Computed values

Compound; Symmetry; System; Method; Remark; Result
CaMg₃Zn; I4mm, No. 107; -; SevenNet-0 (machine-learned potential); -; lowest Γ-point phonon frequency excluding acoustic modes (imaginary reported as negative) 107.6 cm^-1
SrPtRuO6; P312; -; r²SCAN; metallic, and in good metals electrons carry most of the heat; "K/G 2.82; v_l 4.86 km s⁻¹; transverse speed of sound 2.38 km s⁻¹; v_m 2.68 km s⁻¹; Debye temp. 331 K; minimum lattice thermal conductivity 0.93 W/mK"
YPt₃O₆; Cmmm, No. 65; -; HSE; -; calculated single-spin-channel band gap 1.33 eV
CsCeCuS₃; Cmcm, No. 63; T = 600 K; r²SCAN+rVV10; -; "median mean free path Λ of thermal energy carriers 7.2 nm; median velocity of the phonons responsible for heat conduction 1.8 km s⁻¹; median relaxation time τ of the heat carriers 4.9 ps"
Y₆C₂NTe₃; C2/m, No. 12; -; r²SCAN; -; "V_zz at the C nucleus 0.20 ×10²¹ V/m²; η_Q(C) 0.02; V_zz at the N nucleus 0.02 ×10²¹ V/m²"
AuAsTe; P-1; -; r²SCAN+rVV10; -; "Te 5s electron count per atom (filled states) 1.9; occupied Te 5s band center relative to the Fermi level -11.75 eV; Te 5p electron count per atom (filled states) 4.2; occupied Te 5p band center relative to the Fermi level -3.49 eV"
BaAl4Sb2O12; I4/m; -; r²SCAN; -; incompressibility 164 GPa
Ti₅Ru₃; P4/mmm, No. 123; -; r²SCAN; -; E_f -0.64 eV atom⁻¹
Co6Al5Ge; Cmmm; -; r²SCAN; -; "V_zz at the Ge nucleus 0.54 ×10²¹ V/m²; η_Q(Ge) 0.54; Ge quadrupolar coupling constant C_Q (absolute value) 2.56 MHz; highest ν_NQR(Ge) 0.416 MHz"
Ca2InSbO6; P21/c; -; r²SCAN; -; "average phonon frequency of the Ca atoms 215 cm^-1; average phonon frequency of the In atoms 181 cm^-1; average phonon frequency of the Sb atoms 245 cm^-1; average phonon frequency of the O atoms 419 cm^-1"
RbCrO₃Cl; P2₁/c, No. 14; -; r²SCAN; -; "Cr quadrupolar coupling constant C_Q (absolute value) 21.6 MHz; highest ν_NQR(Cr) 10.8 MHz; V_zz at the Cl nucleus 15.4 ×10²¹ V/m²; η_Q(Cl) 0.07; Cl quadrupolar coupling constant C_Q (absolute value) 30.4 MHz; highest ν_NQR(Cl) 15.2 MHz"
BiScTe3; R3m; Sn on Bi's site; HSE; -; "(0/1−) charge transition level above the VBM 0.00 eV; (0/1−) charge transition level below the CBM 1.29 eV"
amorphous O-Sr-Ti (20 at.% Sr and 20 at.% Ti, balance O); -; copper in an interstitial position (Cuᵢ); HSE; "this method failed its lab check; a learned potential made the glass; the carrier often lies away from the defect"; "σ of ε(+1/0) − E_VBM over sites 0.24 eV; σ of ε(0/-1) − E_VBM over sites 0.20 eV; σ of ε(+1/-1) − E_VBM over sites 0.13 eV"
YMn₂GaGe(1 1 2) slab; I4mm, No. 107; -; r²SCAN; -; E_surf 1.32 J m-2
GaP; -; interstitial germanium diffusion, net charge 0; RPA+ on r²SCAN's orbitals; -; three-dimensional diffusion barrier 0.90 eV
V3Rh4Zn; Pmma; -; r²SCAN; -; calculated bandgap energy 0.00 eV
AgCu₂TiS₄; I4̄2m, No. 121; -; r²SCAN; -; g(E_F) 0.74 per eV per atom
MgZrGe; Pnma, No. 62; -; r²SCAN; -; g(E_F) 0.36 per eV per atom
Cu₆Ga; R3̄, No. 148; -; r²SCAN; -; "R at λ = 450 nm 56 %; R at λ = 550 nm 69 %; R at λ = 633 nm 81 %; R at λ = 650 nm 83 %"
YSc3Pt4; P4/mmm; -; r²SCAN; -; "interband ε_2 at 3 eV 3.2; interband ε_2 at 5 eV 17"
CaMgB₂O₅; P2₁/c, No. 14; -; r²SCAN; -; elastic modulus c46 0.3 GPa
Zr₆IrSb₂; P6̄2m, No. 189; -; r²SCAN; metallic, and in good metals electrons carry most of the heat; "K/G 1.86; v_l 5.11 km s⁻¹; transverse speed of sound 2.86 km s⁻¹; v_m 3.18 km s⁻¹; Debye temp. 339 K; minimum lattice thermal conductivity 0.77 W/mK"
Ca₂La₂Zn₃; R3̄m, No. 166; -; r²SCAN; -; "R at λ = 450 nm 52 %; R at λ = 550 nm 61 %; R at λ = 633 nm 62 %; R at λ = 650 nm 60 %"
wurtz-kesterite Cu₂ZnSiS₄; -; zinc on the copper site (ZnCu), 2a site (0.25, 0.33, 0.75), most favorable growth conditions for the defect; r²SCAN with HSE06 band edges; further charges may be stable; "formation energy in the +1 charge state with the Fermi level at the valence band maximum -0.63 eV; formation energy in the -1 charge state with the Fermi level at the valence band maximum 4.46 eV; formation energy in the -3 charge state with the Fermi level at the valence band maximum 11.24 eV"